Computed values

| compound | symmetry | system | method | remark | surface energy per unit area [J m⁻²] | measured |
|---|---|---|---|---|---|---|
| (001) triclinic Sr<sub>2</sub>Ca<sub>2</sub>MnTiGe<sub>2</sub>O<sub>12</sub> surface | #1 | - | r2SCAN | may be polar | 1.29 | - |
| (100) monoclinic InGa<sub>3</sub>O<sub>6</sub> surface | #8 | - | r2SCAN | - | 0.63 | - |
| (01-1) triclinic Cu<sub>21</sub>Ag<sub>19</sub> surface | #1 | - | RPBE | - | 0.76 | - |
| (110) tetragonal Hf<sub>2</sub>VC<sub>3</sub> surface | #139 | 9.0 Å thick layer | PET-OMAD-S (machine-learned potential) | - | 1.56 | - |
| (110) tetragonal Rb<sub>3</sub>CrF<sub>7</sub> surface | #127 | a half-occupied layer of Rb<sub>2</sub>F<sub>2</sub> termination above Rb | r²SCAN+U | - | 0.25 | - |
| Zr9O2N4 | P-3c1 | (11-21) surface | PBEsol | - | 2.37 | - |
| CaZrSiF2 | P3m1 | (01-12) surface | r2SCAN | may be polar | 0.74 | - |
| (001) monoclinic Sc<sub>5</sub>HfN<sub>4</sub> surface | #12 | - | r2SCAN | - | 1.78 | - |
| (100) tetragonal Pt<sub>2</sub>AuGa<sub>2</sub> surface | #127 | 11.1 Å thick layer | HSE06 | doubtful: it includes the strain energy of another functional's geometry | 1.39 | - |
| Sn3GeTe4 | P4/mmm | (110) surface, ending in Sn3GeTe4 over Sn3GeTe4 | r²SCAN+rVV10 | - | 0.32 | - |
| (10-1) monoclinic Ag<sub>3</sub>F<sub>8</sub> surface | #14 | AgF<sub>3</sub> termination above a half-occupied layer of F and Ag | r2SCAN | - | 0.24 | - |
| Pt11Ge6 | Amm2 | (231) surface | PBEsol | - | 1.36 | - |
| (111) cubic Pd surface | #225 | 8.9 Å thick layer | MEAM (force field) | - | 1.43 | Pd (fcc, Fm-3m): mean surface energy = 2.1 J/m² |
| AgCd2AlSe4 | I-42m | (100) surface, 12.0 Å film | LDA | doubtful: it includes the strain energy of another functional's geometry | 0.67 | - |
| (10-11) rhombohedral Li<sub>2</sub>SrAg<sub>2</sub>P<sub>2</sub> surface | #166 | 11.0 Å thick layer | PET-MAD-S 1.6 (machine-learned potential) | - | 1.12 | - |
| (11-20) trigonal Mn<sub>2</sub>Sb<sub>2</sub>O<sub>7</sub> surface | #144 | - | r²SCAN+U | - | 1.24 | - |
| (11-22) trigonal Ti<sub>3</sub>NbMn<sub>6</sub>Al<sub>2</sub> surface | #156 | - | r2SCAN | - | 2.11 | - |
| (100) tetragonal Na<sub>2</sub>CdSnS<sub>4</sub> surface | #82 | - | r2SCAN | - | 0.43 | - |
| Rb2CO3 | P21/c | (100) surface | r²SCAN+rVV10 | - | 0.33 | - |
| (021) monoclinic MoMn<sub>5</sub>C<sub>3</sub> surface | #8 | - | r2SCAN | - | 2.05 | - |
| AlSiCN | Pmn21 | (130) surface | r²SCAN+rVV10 | - | 2.77 | - |
| (301) tetragonal Ta<sub>2</sub>CoB<sub>2</sub> surface | #127 | - | PBEsol | - | 3.45 | - |
| KV3Te3 | P-1 | (021) surface | r²SCAN+rVV10 | - | 0.32 | - |
| (110) tetragonal MgLa<sub>3</sub>Al<sub>2</sub> surface | #123 | 5.3 Å thick layer | r²SCAN+SOC | - | 0.83 | - |
| MgY2Au | P4/mmm | (110) surface, 5.2 Å film | HSE06 | doubtful: it includes the strain energy of another functional's geometry | 1.06 | - |
| (100) orthorhombic Ca<sub>2</sub>BN<sub>2</sub>H surface | #62 | Ca termination above H | r2SCAN | - | 1.06 | - |
| (012) orthorhombic K<sub>2</sub>CdGeSe<sub>4</sub> surface | #29 | - | r²SCAN+rVV10 | - | 0.35 | - |
| (10-11) trigonal Sc<sub>2</sub>Cr<sub>3</sub>S<sub>12</sub> surface | #150 | - | r2SCAN | perhaps lowered by a distortion | 0.38 | - |
| (001) monoclinic ZnIn<sub>2</sub>SeS<sub>3</sub> surface | #10 | Se termination above S | r²SCAN+rVV10 | - | 0.14 | - |
| (100) tetragonal TiWCu surface | #129 | 6.3 Å thick layer | PBEsol | - | 3.05 | - |
| (10-10) trigonal HfZr<sub>2</sub>C<sub>3</sub> surface | #164 | 14.2 Å thick layer | WC | doubtful: it includes the strain energy of another functional's geometry | 4.00 | - |
| (010) monoclinic VW<sub>2</sub>Mo<sub>2</sub> surface | #12 | - | r2SCAN | - | 3.25 | - |